Computed values

Ti<sub>2</sub>SbSe<sub>6</sub> (space group C2/m, monoclinic); r2SCAN+rVV10; V<sub>zz</sub> at the Ti nucleus -1.76 ×10²¹ V/m²; asymmetry parameter of the electric field gradient at Ti 0.25; abs(C<sub>Q</sub>) for Ti 10.5 MHz; highest nuclear quadrupole resonance frequency of titanium 2.24 MHz; V<sub>zz</sub> at the Sb nucleus 4.23 ×10²¹ V/m²; asymmetry parameter of the electric field gradient at Sb 0.33
Ni<sub>14</sub>CrMo (space group P4/mmm, tetragonal); DFT-r2SCAN; V<sub>zz</sub> at the Mo nucleus 0.68 ×10²¹ V/m²; asymmetry parameter of the electric field gradient at Mo 0.00; abs(C<sub>Q</sub>) for Mo 0.363 MHz; highest nuclear quadrupole resonance frequency of molybdenum 0.109 MHz; V<sub>zz</sub> at the Cr nucleus 0.04 ×10²¹ V/m²; asymmetry parameter of the electric field gradient at Cr 0.00
YCs<sub>2</sub>F<sub>5</sub> (space group P4/mmm, tetragonal); DFT-r2SCAN; V<sub>zz</sub> at the Cs nucleus -3.92 ×10²¹ V/m²; asymmetry parameter of the electric field gradient at Cs 0.42; abs(C<sub>Q</sub>) for Cs 0.326 MHz; highest nuclear quadrupole resonance frequency of cesium 0.068 MHz; V<sub>zz</sub> at the Y nucleus 6.88 ×10²¹ V/m²; asymmetry parameter of the electric field gradient at Y 0.00
NiLaGeSi<sub>2</sub> (space group I4mm, tetragonal); DFT-r2SCAN; V<sub>zz</sub> at the Si nucleus 5.01 ×10²¹ V/m²; asymmetry parameter of the electric field gradient at Si 0.05
pyrochlore Cd<sub>2</sub>Sb<sub>2</sub>O<sub>7</sub>; DFT-r2SCAN; V<sub>zz</sub> at the Cd nucleus -17.4 ×10²¹ V/m²; asymmetry parameter of the electric field gradient at Cd 0.00; V<sub>zz</sub> at the Sb nucleus -1.23 ×10²¹ V/m²; asymmetry parameter of the electric field gradient at Sb 0.00; abs(C<sub>Q</sub>) for Sb 16.2 MHz; highest nuclear quadrupole resonance frequency of antimony 4.85 MHz
Al<sub>3</sub>Au<sub>2</sub>NiZr<sub>2</sub>Hf (space group Amm2, orthorhombic); DFT-r2SCAN; V<sub>zz</sub> at the Hf nucleus -13.7 ×10²¹ V/m²; asymmetry parameter of the electric field gradient at Hf 0.82; abs(C<sub>Q</sub>) for Hf 1113 MHz; highest nuclear quadrupole resonance frequency of hafnium 222 MHz; V<sub>zz</sub> at the Zr nucleus 6.20 ×10²¹ V/m²; asymmetry parameter of the electric field gradient at Zr 0.99
MnTl<sub>2</sub>Cl<sub>2</sub>F<sub>2</sub> (space group I4/mmm, tetragonal); r2SCAN+U+rVV10; V<sub>zz</sub> at the Cl nucleus 4.07 ×10²¹ V/m²; asymmetry parameter of the electric field gradient at Cl 0.00; abs(C<sub>Q</sub>) for Cl 8.04 MHz; highest nuclear quadrupole resonance frequency of chlorine 4.02 MHz; V<sub>zz</sub> at the F nucleus 6.62 ×10²¹ V/m²; asymmetry parameter of the electric field gradient at F 0.12
Tl3Re2NBr10 (space group I4/mmm); r2SCAN+rVV10; V<sub>zz</sub> at the Re nucleus -22.2 ×10²¹ V/m²; asymmetry parameter of the electric field gradient at Re 0.01; abs(C<sub>Q</sub>) for Re 1041 MHz; highest nuclear quadrupole resonance frequency of rhenium 312 MHz; V<sub>zz</sub> at the N nucleus -5.42 ×10²¹ V/m²; asymmetry parameter of the electric field gradient at N 0.00
La2Rh3Sn5 (space group Ibam); DFT-r2SCAN; V<sub>zz</sub> at the La nucleus 2.13 ×10²¹ V/m²; asymmetry parameter of the electric field gradient at La 0.71; abs(C<sub>Q</sub>) for La 10.6 MHz; highest nuclear quadrupole resonance frequency of lanthanum 2.16 MHz
LaK<sub>2</sub>Cl<sub>5</sub> (space group Pnma, orthorhombic); r2SCAN+rVV10; V<sub>zz</sub> at the K nucleus 0.91 ×10²¹ V/m²; asymmetry parameter of the electric field gradient at K 0.89; abs(C<sub>Q</sub>) for K 1.32 MHz; highest nuclear quadrupole resonance frequency of potassium 0.742 MHz; V<sub>zz</sub> at the La nucleus -6.47 ×10²¹ V/m²; asymmetry parameter of the electric field gradient at La 0.79
C<sub>16</sub>H<sub>12</sub>FIO<sub>2</sub>S (space group P-1, triclinic); r2SCAN+rVV10; V<sub>zz</sub> at the S nucleus -19.6 ×10²¹ V/m²; asymmetry parameter of the electric field gradient at S 0.17; abs(C<sub>Q</sub>) for S 32.9 MHz; highest nuclear quadrupole resonance frequency of sulfur 16.5 MHz; V<sub>zz</sub> at the I nucleus 106 ×10²¹ V/m²; asymmetry parameter of the electric field gradient at I 0.09
Al<sub>9</sub>Cu<sub>2</sub>Sr (space group I4<sub>1</sub>/amd, tetragonal); DFT-r2SCAN; V<sub>zz</sub> at the Sr nucleus -0.43 ×10²¹ V/m²; asymmetry parameter of the electric field gradient at Sr 0.00; abs(C<sub>Q</sub>) for Sr 3.16 MHz; highest nuclear quadrupole resonance frequency of strontium 0.527 MHz; V<sub>zz</sub> at the Cu nucleus -0.39 ×10²¹ V/m²; asymmetry parameter of the electric field gradient at Cu 0.67
GaK<sub>2</sub>CsSb<sub>2</sub> (space group Ibam, orthorhombic); r2SCAN+rVV10; V<sub>zz</sub> at the Cs nucleus -14.9 ×10²¹ V/m²; asymmetry parameter of the electric field gradient at Cs 0.05; abs(C<sub>Q</sub>) for Cs 1.24 MHz; highest nuclear quadrupole resonance frequency of cesium 0.266 MHz; V<sub>zz</sub> at the K nucleus -2.65 ×10²¹ V/m²; asymmetry parameter of the electric field gradient at K 0.23
CoCaRbCl<sub>5</sub> (space group C2/c, monoclinic); r2SCAN+U+rVV10; V<sub>zz</sub> at the Rb nucleus 4.54 ×10²¹ V/m²; asymmetry parameter of the electric field gradient at Rb 0.27; abs(C<sub>Q</sub>) for Rb 14.7 MHz; highest nuclear quadrupole resonance frequency of rubidium 7.42 MHz; V<sub>zz</sub> at the Ca nucleus -3.21 ×10²¹ V/m²; asymmetry parameter of the electric field gradient at Ca 0.26
NiMnSb<sub>2</sub> (space group P-3m1, trigonal); DFT-r2SCAN; V<sub>zz</sub> at the Mn nucleus -3.62 ×10²¹ V/m²; asymmetry parameter of the electric field gradient at Mn 0.00; abs(C<sub>Q</sub>) for Mn 28.9 MHz; highest nuclear quadrupole resonance frequency of manganese 8.67 MHz; V<sub>zz</sub> at the Ni nucleus -1.24 ×10²¹ V/m²; asymmetry parameter of the electric field gradient at Ni 0.00
CuPd2F6 (space group P42/mnm); r2SCAN+U; V<sub>zz</sub> at the Cu nucleus 28.2 ×10²¹ V/m²; asymmetry parameter of the electric field gradient at Cu 0.27; abs(C<sub>Q</sub>) for Cu 150 MHz; highest nuclear quadrupole resonance frequency of copper 76.0 MHz
Pt<sub>2</sub>PdGe<sub>4</sub> (space group C2/m, monoclinic); DFT-r2SCAN; V<sub>zz</sub> at the Pd nucleus -4.38 ×10²¹ V/m²; asymmetry parameter of the electric field gradient at Pd 0.94; abs(C<sub>Q</sub>) for Pd 69.8 MHz; highest nuclear quadrupole resonance frequency of palladium 18.7 MHz
Rb<sub>4</sub>HCl<sub>3</sub> (space group Cmmm, orthorhombic); r2SCAN+rVV10; V<sub>zz</sub> at the H nucleus -0.006 ×10²¹ V/m²; asymmetry parameter of the electric field gradient at H 0.30; abs(C<sub>Q</sub>) for H 0.0004 MHz; highest nuclear quadrupole resonance frequency of hydrogen 0.0003 MHz
C6H6N4S2 (space group P21/c); r2SCAN+rVV10; V<sub>zz</sub> at the S nucleus 17.2 ×10²¹ V/m²; asymmetry parameter of the electric field gradient at S 0.78; abs(C<sub>Q</sub>) for S 28.8 MHz; highest nuclear quadrupole resonance frequency of sulfur 15.8 MHz
Sr2Rh4Bi3 (space group Cmce); DFT-r2SCAN; V<sub>zz</sub> at the Sr nucleus 4.09 ×10²¹ V/m²; asymmetry parameter of the electric field gradient at Sr 0.17; abs(C<sub>Q</sub>) for Sr 30.2 MHz; highest nuclear quadrupole resonance frequency of strontium 5.02 MHz
AgTi4Se8 (space group R-3m); DFT-r2SCAN; V<sub>zz</sub> at the Ag nucleus -1.89 ×10²¹ V/m²; asymmetry parameter of the electric field gradient at Ag 0.00
SnAgZr (space group Pnma, orthorhombic); DFT-r2SCAN; V<sub>zz</sub> at the Sn nucleus 7.67 ×10²¹ V/m²; asymmetry parameter of the electric field gradient at Sn 0.21
Ca2IrPtN (space group P4/mmm); DFT-r2SCAN; V<sub>zz</sub> at the Ca nucleus -2.54 ×10²¹ V/m²; asymmetry parameter of the electric field gradient at Ca 0.59; abs(C<sub>Q</sub>) for Ca 2.50 MHz; highest nuclear quadrupole resonance frequency of calcium 0.517 MHz; V<sub>zz</sub> at the N nucleus -4.29 ×10²¹ V/m²; asymmetry parameter of the electric field gradient at N 0.00
GaZrIr<sub>2</sub> (space group I4/mmm, tetragonal); DFT-r2SCAN; V<sub>zz</sub> at the Zr nucleus -2.08 ×10²¹ V/m²; asymmetry parameter of the electric field gradient at Zr 0.00; abs(C<sub>Q</sub>) for Zr 8.86 MHz; highest nuclear quadrupole resonance frequency of zirconium 2.66 MHz; V<sub>zz</sub> at the Ga nucleus 1.29 ×10²¹ V/m²; asymmetry parameter of the electric field gradient at Ga 0.00
ordered Y<sub>2</sub>Sn<sub>0.75</sub>Ge<sub>0.25</sub>Te (space group R-3m, rhombohedral); r2SCAN+rVV10; V<sub>zz</sub> at the Sn nucleus 1.96 ×10²¹ V/m²; asymmetry parameter of the electric field gradient at Sn 0.58; V<sub>zz</sub> at the Ge nucleus 1.08 ×10²¹ V/m²; asymmetry parameter of the electric field gradient at Ge 0.00; abs(C<sub>Q</sub>) for Ge 5.11 MHz; highest nuclear quadrupole resonance frequency of germanium 0.851 MHz
AuFr<sub>5</sub>PoO<sub>2</sub> (space group P4/mmm, tetragonal); r2SCAN+rVV10; V<sub>zz</sub> at the Po nucleus 2.53 ×10²¹ V/m²; asymmetry parameter of the electric field gradient at Po 0.00; V<sub>zz</sub> at the O nucleus 11.0 ×10²¹ V/m²; asymmetry parameter of the electric field gradient at O 0.00; abs(C<sub>Q</sub>) for O 6.80 MHz; highest nuclear quadrupole resonance frequency of oxygen 2.04 MHz
ScSrSb (space group P4/nmm, tetragonal); r2SCAN+rVV10; V<sub>zz</sub> at the Sr nucleus -0.62 ×10²¹ V/m²; asymmetry parameter of the electric field gradient at Sr 0.00; abs(C<sub>Q</sub>) for Sr 4.61 MHz; highest nuclear quadrupole resonance frequency of strontium 0.768 MHz; V<sub>zz</sub> at the Sc nucleus 1.29 ×10²¹ V/m²; asymmetry parameter of the electric field gradient at Sc 0.00
Fe<sub>4</sub>ZrHf<sub>2</sub>Si<sub>4</sub> (space group Immm, orthorhombic); DFT-r2SCAN; V<sub>zz</sub> at the Hf nucleus 6.56 ×10²¹ V/m²; asymmetry parameter of the electric field gradient at Hf 0.71; abs(C<sub>Q</sub>) for Hf 535 MHz; highest nuclear quadrupole resonance frequency of hafnium 108 MHz; V<sub>zz</sub> at the Zr nucleus 3.70 ×10²¹ V/m²; asymmetry parameter of the electric field gradient at Zr 0.24
RhO(PO4) (space group C2/c); DFT-r2SCAN; V<sub>zz</sub> at the Rh nucleus 5.39 ×10²¹ V/m²; asymmetry parameter of the electric field gradient at Rh 0.43; V<sub>zz</sub> at the P nucleus 0.52 ×10²¹ V/m²; asymmetry parameter of the electric field gradient at P 0.37
Hg<sub>2</sub>ReO<sub>6</sub>H (space group Cm, monoclinic); r2SCAN+rVV10; V<sub>zz</sub> at the Re nucleus 22.7 ×10²¹ V/m²; asymmetry parameter of the electric field gradient at Re 0.23; abs(C<sub>Q</sub>) for Re 1063 MHz; highest nuclear quadrupole resonance frequency of rhenium 315 MHz; V<sub>zz</sub> at the H nucleus 2.35 ×10²¹ V/m²; asymmetry parameter of the electric field gradient at H 0.14
HgAg<sub>2</sub>I<sub>4</sub> (space group P-42m, tetragonal); r2SCAN+rVV10; V<sub>zz</sub> at the Ag nucleus -0.89 ×10²¹ V/m²; V<sub>zz</sub> at the I nucleus 31.8 ×10²¹ V/m²; asymmetry parameter of the electric field gradient at I 0.70; abs(C<sub>Q</sub>) for I 529 MHz; highest nuclear quadrupole resonance frequency of iodine 147 MHz
K2CeAlSi4O12 (space group C2/c); r2SCAN+U; V<sub>zz</sub> at the Al nucleus -0.83 ×10²¹ V/m²; asymmetry parameter of the electric field gradient at Al 0.98; abs(C<sub>Q</sub>) for Al 2.96 MHz; highest nuclear quadrupole resonance frequency of aluminum 0.785 MHz